DFT results

| Formula | Symmetry | Method | Remark | Magnetic moment per formula unit [μB] |
|---|---|---|---|---|
| half-Heusler ZrPtSn | - | PBE0 | - | 0.00 |
| tetragonal NiMn2N2 | I4/mmm, #139 | r²SCAN | - | 0.00 |
| rhombohedral MnCo3 | R-3m, #166 | GGA-PBE | - | 7.87 |
| MnPd3Pt2 | C2 | OFR2 | not the ground state | 4.71 |
| orthorhombic NiRuIr | Imm2, #44 | r²SCAN | - | 0.00 |
| rhombohedral KSrLaV2O8 | R3m, #160 | r²SCAN | - | 0.00 |
| rhombohedral LaYSc | R3m, #160 | r²SCAN | - | 0.00 |
| tetragonal BaCaBe4N4 | P4/nbm, #125 | r²SCAN | - | 0.00 |
| tetragonal FePt3Co12 | P4/mmm, #123 | GGA-PBEsol | another spin order may be lower | 23.81 |
| tetragonal Ti5CoC5 | P4/nmm, #129 | r²SCAN | the magnetic order is undecided | 2.0 |
| W2MoO7 | P21 | r²SCAN | - | 0.00 |
| orthorhombic Pd2GaSb | Pmn21, #31 | r²SCAN | - | 0.00 |
| trigonal KNa2Zr5Ni4Cu2Sn6 | P3m1, #156 | r²SCAN | - | 0.00 |
| monoclinic Na5Ca2LaN2 | Cm, #8 | vdW-DF-cx | - | 0.00 |
| Sr3LaMo3O12 | P-1 | r²SCAN+U | - | 0.00 |
| tetragonal TiV4C | I4/mmm, #139 | GGA-PBEsol | - | 0.00 |